DFT results

monoclinic MnAgH₂Cl₈ (C2/m) was studied in r2SCAN+U+rVV10 shifted to the HSE06 gap, where its refractive index at 589 nm for light polarized along c equals 0.87, its refractive index at 589 nm nearly normal to the bc plane equals 2.01 and its n(589 nm, E nearly ⊥ ac) equals 2.39.
Within DFT-r2SCAN, TiCu2Au3 (P4/mmm) is found to have a volume of 15.3 Å3/atom.